Simulation summary

- BeP2O6 (space group Cc): r²SCAN+rVV10 volume of the conventional unit cell (72 atoms) 1056 Å³
- Ga4InBP6 (space group Cm): MACE-MPA-0 (machine-learned potential) volume of the conventional unit cell (24 atoms) 486.7 Å³, volume per atom 20.28 Å³
- titanium oxide (Ti4O7) (space group P-1): revPBE+D3 volume of the conventional unit cell (Z = 2) 230.6 Å³
- potassium mercury oxide (K2HgO2) (space group I4/mmm): MACE-MPA-0 (machine-learned potential) volume of the conventional unit cell 227.4 Å³, number of atoms in the cell 10